| Compound | Symmetry | Theory | Remark | Result |
|---|---|---|---|---|
| YAl2 | Cmmm | r²SCAN | - | volume of the unit cell 250.0 Å³; number of formula units Z 4 |
| Al4TeSe5 | C2, #5 | LDA | - | volume of the unit cell 417.5 Å³; number of formula units Z 2 |
| BaC2N2S2 | C2/c, #15 | GGA-PBEsol | - | volume of the unit cell (Z = 4) 591.7 Å³ |
| Rb2NiH2 | I4/mmm, #139 | r²SCAN | - | volume of the unit cell (10 atoms) 221.3 Å³; volume per atom 22.13 Å³ |
| ordered In0.5Ga0.5P | Pmn21, #31 | GFN1-xTB (tight binding) | - | volume of the unit cell 192.2 Å³; number of atoms in the cell 8; volume per atom 24.02 Å³ |
| PdRuF6 | P312, #149 | GGA-PBEsol | - | volume of the unit cell (8 atoms) 99.85 Å³ |
| KPbSb | P63mc, #186 | r²SCAN | - | volume of the unit cell (6 atoms) 229.9 Å³ |
| Ti2Co3Ir3 | Pmmm, #47 | r²SCAN | - | volume of the unit cell 105.6 Å³; number of formula units Z 1; volume per atom 13.20 Å³ |
| TiNi3SiGe | P-6m2, #187 | PET-OMat-S (machine-learned potential) | - | volume of the unit cell 76.23 Å³; number of formula units Z 1 |
| Sc3LaN | Pm-3m | LDA | - | volume of the unit cell (5 atoms) 93.63 Å³; volume per atom 18.73 Å³ |
| MnPd6In | P4/mmm | MS2 | - | volume of the unit cell 120.3 Å³; number of formula units Z 1; volume per atom 15.04 Å³ |
| Bi2OSF2 | Pmc21 | r²SCAN+rVV10 | - | volume of the unit cell 204.6 Å³; number of formula units Z 2 |
| In3BAs3Sb | Pm, #6 | HSE06 | - | volume of the unit cell 207.3 Å³; number of formula units Z 1 |
| V14WCr | Cmmm | r²SCAN | - | volume of the unit cell 429.1 Å³; number of formula units Z 2 |
| MoSi | P213, #198 | GGA-PBEsol | - | volume of the unit cell 113.3 Å³; number of atoms in the cell 8; volume per atom 14.16 Å³ |
| Mg3Mn3Se4Te2 | P3m1, #156 | r²SCAN+rVV10 | not the ground state | volume of the unit cell (Z = 1) 333.9 Å³ |
| VWAl | P3m1 | TPSS | - | volume of the unit cell (3 atoms) 43.74 Å³ |
| YIrPtSi2 | P4/nmm, #129 | GGA-PBEsol | - | volume of the unit cell 165.4 Å³; number of formula units Z 2; volume per atom 16.54 Å³ |
| Ba2HfTiO6 | P4mm, #99 | r²SCAN | - | volume of the unit cell 137.9 Å³; number of atoms in the cell 10; volume per atom 13.79 Å³ |
| stannite-type silver zinc tin sulfide | - | PET-OMat-S (machine-learned potential) | - | volume of the unit cell 376.5 Å³; number of formula units Z 2 |
| NaCuPaS3 | Cmcm, #63 | r²SCAN | - | volume of the unit cell 530.4 Å³; number of formula units Z 4 |
| KAg2PS4 | I-42m | PET-OMat-S (machine-learned potential) | - | volume of the unit cell 373.9 Å³; number of formula units Z 2 |
| Pt2SiGe2 | Cm | BEEF-vdW | - | volume of the unit cell (20 atoms) 384.9 Å³ |
| NaCl-type magnesium selenide | - | PBEsol+D3 | - | volume of the unit cell 158.4 Å³; number of formula units Z 4; volume per atom 19.80 Å³ |